Crystal  Symmetry  Method  Remark  Total-energy difference E − E(ordered P4/mmm) [meV per atom]
SrLa3Mg4  I4_1/amd, no. 141  r2SCAN+SOC  doubtful: it includes the strain energy of another functional's geometry  -0.814